{"formula": "FeScSb2O6", "sg": "Pcc2, orthorhombic", "xc": "r²SCAN+U+rVV10", "volume of the unit cell [Å³]": 550.8, "number of formula units Z": 4}
{"formula": "Mg16TeSe8S7", "sg": "I-42m, tetragonal", "xc": "r²SCANh", "volume of the unit cell [Å³]": 1600, "number of formula units Z": 2}
{"formula": "GeWO5", "sg": "Amm2, orthorhombic", "xc": "PET-OMat-S (machine-learned potential)", "volume of the unit cell (Z = 2) [Å³]": 182.2}
{"formula": "CrPdFeNi3", "sg": "R3m, rhombohedral", "xc": "r2SCAN meta-GGA", "remark": "not the ground state", "volume of the unit cell (hexagonal axes, 18 atoms) [Å³]": 223.1, "volume per atom [Å³]": 12.40}
{"formula": "Cs3AuF2", "sg": "Pmc21", "xc": "r²SCAN+rVV10", "volume of the unit cell (Z = 2) [Å³]": 378.2}
{"formula": "Zn3Se2Te", "sg": "Cc, monoclinic", "xc": "r²SCAN+D4", "volume of the unit cell (Z = 4) [Å³]": 582.8}
{"formula": "MnIn", "sg": "Pm-3m", "xc": "GGA-PBEsol", "remark": "not the ground state", "volume of the unit cell (2 atoms) [Å³]": 34.19}
{"formula": "Ba5V4O15", "sg": "P-3m1, trigonal", "xc": "PBE+U", "volume of the unit cell [Å³]": 325.2, "number of atoms in the cell": 24, "volume per atom [Å³]": 13.55}
{"formula": "OsGe2", "sg": "C2/m, monoclinic", "xc": "r²SCAN+D4", "volume of the unit cell (Z = 4) [Å³]": 186.8}
{"formula": "Nd4PO4Cl", "sg": "P-3m1", "xc": "r2SCAN meta-GGA", "volume of the unit cell (Z = 1) [Å³]": 194.6}
{"formula": "Li7MgB7", "sg": "P-6m2", "xc": "r2SCAN meta-GGA", "volume of the unit cell (15 atoms) [Å³]": 153.9, "volume per atom [Å³]": 10.26}
{"formula": "TaMo4W", "sg": "Amm2, orthorhombic", "xc": "r2SCAN meta-GGA", "volume of the unit cell [Å³]": 192.1, "number of formula units Z": 2}